{"compound": "YTa2Fe2", "space_group": "I4/mmm, No. 139", "method": "r2SCAN meta-GGA", "net magnetization [Bohr magnetons per atom]": 0.00}
{"compound": "O-terminated diamond(001) with an YZn3 overlayer", "method": "r²SCAN with HSE06 band edges", "remark": "this method failed its lab check", "E_c − E_F at the interface [eV]": 3.08, "E_F − E_v at the interface [eV]": 2.22}
{"compound": "BaSrLa2V2O8", "space_group": "Amm2, No. 38", "method": "DFT (PBEsol)", "net magnetization [Bohr magnetons per atom]": 0.26}
{"compound": "Mg6SnBi2", "space_group": "Immm, No. 71", "method": "r²SCAN+rVV10", "bulk resistivity times mean free path along the axis where the product is largest [×10⁻¹⁶ Ω m²]": 41.5}
{"compound": "L10 VIr", "space_group": "P4/mmm, No. 123", "system": "silver-on-iridium substitution (Ag(Ir)), site fraction 1/16", "method": "r2SCAN meta-GGA", "lattice parameter a [angstrom]": 2.741, "length of lattice vector c [angstrom]": 3.654, "relative change in volume per atom [%]": 0.610}
{"compound": "Ba2TiPoO6", "space_group": "R3", "method": "HSE06 hybrid DFT", "formation energy from the elements [eV per atom]": -2.47}
{"compound": "AuSn", "space_group": "Pm-3m, No. 221", "method": "HSE06 hybrid DFT", "DOS near E_F (about ±0.2 eV) [states/eV per atom]": 0.369, "mean Fermi velocity ⟨v_F⟩ [10⁵ m/s]": 13.96}
{"compound": "Cd6SSe2Te3", "space_group": "Cm, No. 8", "system": "mercury-on-cadmium substitution (Hg(Cd)) (site 5 of 6), site fraction 1/18", "method": "r²SCAN+D3(BJ)-ATM", "remark": "doubtful: it includes the strain energy of another functional's geometry", "ΔE_sub [eV]": 1.09}
{"compound": "SrCaMg2F8", "space_group": "I-4, No. 82", "method": "r2SCAN meta-GGA", "remark": "elastically unstable", "ρ [g cm⁻³]": 3.42}
{"compound": "Y5P4O", "space_group": "I4, No. 79", "method": "r2SCAN meta-GGA", "spectral width of the hyperbolic regime [eV]": 0.00, "mean imaginary part of the interband dielectric function from 800 to 2500 nm": 4.5}
{"compound": "Sr3Si5", "space_group": "P-62m, No. 189", "method": "r2SCAN meta-GGA", "bulk resistivity times mean free path along the axis where the product is largest [×10⁻¹⁶ Ω m²]": 38.3}
{"compound": "silicon lanthanum titanium oxynitride glass (La/(Si+La+Ti) = 0.43, Ti/(Si+La+Ti) = 0.05, N/(N+O) = 0.38)", "method": "a learned potential", "mass density [g cm⁻³]": 4.651, "number density [atoms/nm³]": 70.303, "average cation coordination number": 5.413}
{"compound": "SrMg2As2", "space_group": "P-3m1, No. 164", "method": "r²SCAN+rVV10", "ΔE_hull [meV atom⁻¹]": 0.0, "crystal binding energy relative to isolated atoms [eV per atom]": 3.50, "ρ [g cm⁻³]": 3.83}
{"compound": "Ba6RhAu3", "space_group": "P2_1/c, No. 14", "method": "r2SCAN meta-GGA", "electron occupation of the 5p subshell per barium atom": 6.0, "band center ε_5p − E_F of occupied Ba states [eV]": -14.21, "electron occupation of the 4d subshell per rhodium atom": 9.1, "band center ε_4d − E_F of occupied Rh states [eV]": -1.87, "electron occupation of the 5d subshell per gold atom": 9.9, "band center ε_5d − E_F of occupied Au states [eV]": -4.56}
{"compound": "Hf2TiN2", "space_group": "Pnma", "method": "r2SCAN meta-GGA", "theoretical energy band gap [eV]": 0.00}
{"compound": "CaYZnGa", "space_group": "F-43m, No. 216", "method": "r2SCAN meta-GGA", "ε_2 at 3 eV excluding the intraband (Drude) term": 13, "ε_2 at 5 eV excluding the intraband (Drude) term": 5.3}
{"compound": "HfMnSi2", "space_group": "Pbam, No. 55", "method": "r2SCAN meta-GGA", "volume per atom [Å^3/atom]": 14.4}
{"compound": "SrSnP2O8", "space_group": "C2/m, No. 12", "method": "GW (G0W0@r²SCAN)", "theoretical lowest direct bandgap [eV]": 7.085}
{"compound": "R-3m AgScO2(0001) on R-3 ZnPtF6(01-12)", "method": "r²SCAN+rVV10 with HSE06 band edges", "VBO (AgScO2 − ZnPtF6) [eV]": 2.95, "CBO (AgScO2 − ZnPtF6) [eV]": 2.21}
{"compound": "AgInP2O7", "space_group": "P2_1/c, No. 14", "method": "r2SCAN meta-GGA", "principal EFG component V_zz at the Ag site [×10²¹ V/m²]": -7.93, "η_Q(Ag)": 0.16, "principal EFG component V_zz at the In site [×10²¹ V/m²]": 2.88, "η_Q(In)": 0.45, "size of the In NMR quadrupolar coupling C_Q [MHz]": 53.8, "max. NQR freq. (In) [MHz]": 8.82}
{"compound": "NbSe5", "space_group": "Cmcm, No. 63", "method": "r²SCAN+rVV10", "energy cost of exfoliation per unit area (ΔE_exf) [meV/Å^2]": 17.3, "E_exfol/atom [meV atom⁻¹]": 63, "monolayer density of states at the Fermi level [per eV per atom]": 0.24, "monolayer work function [eV]": 4.45, "layer thickness between outermost atomic planes [angstrom]": 4.77}
{"compound": "YGaSi", "space_group": "Imma", "method": "r2SCAN meta-GGA", "electron occupation of the 3p subshell per silicon atom": 2.9, "band center ε_3p − E_F of occupied Si states [eV]": -4.17}
{"compound": "Sr2Pt3Cu", "space_group": "R-3m, No. 166", "method": "r2SCAN meta-GGA", "shear elastic modulus [GPa]": 47.5, "Young's modulus (Y) [GPa]": 125, "Poisson's ratio": 0.32, "ρ [g cm⁻³]": 11.7, "bulk modulus −V(∂P/∂V) [GPa]": 112, "Ranganathan–Ostoja-Starzewski anisotropy index": 0.29}
{"compound": "CaMnP2O7", "space_group": "P-1, No. 2", "system": "600 K", "method": "r²SCAN+U", "frequency below which phonons contribute 50% of κ_L [cm⁻¹]": 75, "frequency below which phonons contribute 90% of κ_L [cm⁻¹]": 549}